Calculated properties

At the r2SCAN level, AgIn2BiSe2 (I-4m2) shows a unit cell volume (Z = 2) of 376.9 Å³.